First-principles data

I6 Sr1 Th1 (#148) / SG4 / lowest zone-center optical phonon frequency (negative if imaginary) 25.19 cm-1